Simulation summary

CaCs<sub>2</sub>ICl<sub>3</sub> in Immm | r2SCAN+D3(BJ) | cell volume V (14 atoms): 566.3 Å³
Ir<sub>3</sub>TiY<sub>2</sub> in P4/mmm | DFT (PBEsol) | cell volume V: 106.1 Å³ | number of atoms in the cell: 6
GaAuS<sub>2</sub> in Ibam | r2SCAN+rVV10 | cell volume V: 343.5 Å³ | number of formula units Z: 4
Al<sub>3</sub>PAsSb in P3m1 | BLYP | cell volume V: 154.0 Å³ | number of atoms in the cell: 6 | volume per atom: 25.67 Å³
SiP2O7 in P63/m | r2SCAN+rVV10 | cell volume V: 228.8 Å³ | number of atoms in the cell: 20
Co3IrGe4 in C2/m | SevenNet-0 (machine-learned potential) | cell volume V (Z = 2): 223.5 Å³
CaC2-III in C2/m | DFT (PBEsol) | cell volume V (Z = 4): 187.4 Å³
Pt<sub>2</sub>SeS in P-4m2 | DFT (r2SCAN) | cell volume V: 80.44 Å³ | number of formula units Z: 1 | volume per atom: 20.11 Å³
B<sub>3</sub>PSb<sub>2</sub> in P3m1 | SevenNet-0 (machine-learned potential) | cell volume V (6 atoms): 98.29 Å³ | volume per atom: 16.38 Å³
nickel (Ni) in Im-3m | revPBE | cell volume V: 22.36 Å³ | number of atoms in the cell: 2 | volume per atom: 11.18 Å³
Tc<sub>3</sub>LaB<sub>2</sub> in P6/mmm | DFT (PBE) | cell volume V (Z = 1): 85.68 Å³
BiTeI in P3m1 | r2SCAN+D3(BJ) | cell volume V: 115.8 Å³ | number of atoms in the cell: 3
Co<sub>6</sub>TiGe<sub>3</sub>Si<sub>3</sub> in P3m1 | MACE-MPA-0 (machine-learned potential) | cell volume V (Z = 1): 162.6 Å³
NbFeSi in Cmcm | DFT (r2SCAN) | cell volume V (12 atoms): 167.2 Å³
Be<sub>6</sub>Fe<sub>6</sub>Hf in C2/m | DFT (r2SCAN) | cell volume V: 273.3 Å³ | number of formula units Z: 2 | volume per atom: 10.51 Å³
Hf3AlC2 MAX phase in P63/mmc | DFT (r2SCAN) | cell volume V (12 atoms): 182.9 Å³
Cu2AuAl in Fm-3m | DFT (r2SCAN) | cell volume V: 219.3 Å³ | number of formula units Z: 4
MgPbSeTe in P3m1 | DFT (PBEsol) | cell volume V (Z = 1): 136.9 Å³
Cd<sub>4</sub>HgPd<sub>4</sub>Rh in R3m | HSE06+D3 | cell volume V (hexagonal axes, Z = 3): 482.7 Å³
molybdenum trichloride (MoCl<sub>3</sub>) in P-31c | r2SCAN+U+rVV10 | cell volume V: 388.2 Å³ | number of atoms in the cell: 16
MnFeGa2 in R-3m | DFT (r2SCAN) | cell volume V (hexagonal axes, Z = 39): 2142 Å³ | volume per atom: 13.73 Å³
Bi<sub>2</sub>ZnSr<sub>2</sub> in Cmc2<sub>1</sub> | r2SCAN+rVV10 | cell volume V: 666.0 Å³ | number of formula units Z: 4
LiBaPrO3 in P21/m | DFT (r2SCAN) | cell volume V (12 atoms): 198.6 Å³
Sc<sub>4</sub>SeS<sub>4</sub> in C2/m | DFT (r2SCAN) | cell volume V: 365.6 Å³ | number of atoms in the cell: 18
Sc2Se3 in R-3 | DFT (r2SCAN) | cell volume V (hexagonal axes, Z = 6): 739.5 Å³
C<sub>4</sub>H<sub>2</sub>B<sub>3</sub>N<sub>3</sub> in R3m | r2SCAN+rVV10 | cell volume V (hexagonal axes, Z = 3): 269.6 Å³ | volume per atom: 7.490 Å³
Ge<sub>3</sub>Si<sub>11</sub> in R3m | PET-OMAD-S (machine-learned potential) | cell volume V (hexagonal axes): 861.7 Å³ | number of formula units Z: 3
Al<sub>2</sub>TiSr<sub>3</sub>O<sub>9</sub> in P-3m1 | DFT (r2SCAN) | cell volume V: 169.1 Å³ | number of atoms in the cell: 15 | volume per atom: 11.27 Å³
CuCsTe<sub>3</sub> in C2/c | hybrid DFT (HSE06) | cell volume V (20 atoms): 761.4 Å³ | volume per atom: 38.07 Å³
Sr4MnTi3O12 in Im-3m | DFT (r2SCAN) | cell volume V: 466.4 Å³ | number of formula units Z: 2
AlAuTe<sub>2</sub> in I-42d | DFT (r2SCAN) | cell volume V: 480.2 Å³ | number of formula units Z: 4 | volume per atom: 30.02 Å³
CdHg3Zn4Se8 in P3m1 | DFT (PBEsol) | cell volume V (16 atoms): 406.4 Å³